Simulation summary

crystal  symmetry  system  method  remark  result
Ag7CuMnGa7O8S8  P1, triclinic  -  r²SCAN  -  modulus of elasticity in shear 13 GPa; Young's modulus E 36 GPa
ZrO2 glass  -  Br dopant on an O site, site-averaged, EF at the VBM, chemical potentials from solid Br2 and O2 molecules  r²SCAN  the same calculation in HSE06 failed its lab check; a learned potential made the glass  E_form for charge state +1 1.40 eV; E_form for charge state 0 5.05 eV; E_form for charge state -1 8.71 eV
CaMoSiO5  C2/c, monoclinic  -  PBEsol+DMFT  -  maximum long-time d-shell magnetic moment in the paramagnetic phase 1.641 μB; largest unscreened (instantaneous) d-shell local moment 2.125 μB
Ba5Sb4Te3  C2/m, monoclinic  -  r2SCAN+rVV10  -  D_calc 5.25 g/cc; energy relative to competing phases 66 meV atom⁻¹; crystal binding energy relative to isolated atoms 3.93 eV per atom; DOS at EF 0.09 per eV per atom
Cs2RbSnF6  R-3m, rhombohedral  -  r²SCAN  -  mean Cs Bader volume 39.1 Å3; mean Rb Bader volume 24.9 Å3; mean Sn Bader volume 13.9 Å3; mean F Bader volume 18.4 Å3
NaCaLaBr6  P3, trigonal  -  HISS  -  cell volume per atom 28.1 Å^3/atom
Ag2Cr2SnS6  C2/m, monoclinic  at a temperature of 300 K  r²SCAN  -  third-order anharmonic force in classically sampled thermal configurations as a percent of the harmonic force 17; percentage share of four-phonon interactions in the scattering of heat-conducting phonons 18; tunnelling contribution as a percentage of thermal conductivity 2
LiCd2InS4  Cm, monoclinic  -  r2SCAN+rVV10  -  calculated band gap Eg 1.74 eV